Task: estimate the DFT-r2SCAN result for orthorhombic MgTi₅Ir₆ (space group Immm, no. 71).
Answer: N(E_F) 0.75 per eV per atom

Q: What does DFT-r2SCAN give for monoclinic LaMn₄B₄ (space group P2/c, no. 13)?
A: The N(E_F) is 0.48 per eV per atom.